Crystal & Symmetry & Theory & Result \\
\hline
MgYRh$_{2}$Sn$_{2}$ & C2/m & PBEsol & unit cell volume 234.5 Å³; number of atoms in the cell 12; volume per atom 19.54 Å³ \\
CoPd$_{2}$In$_{2}$ & P3m1 & PBEsol & cell volume 86.68 Å³; number of formula units Z 1 \\
rhombohedral Sb2Te3 & R-3m & r2SCAN-L & unit cell volume (hexagonal axes) 520.1 Å³; number of atoms in the cell 15 \\
cubic AlLaO$_{3}$ & Pm-3m & LDA & cell volume (Z = 1) 52.44 Å³ \\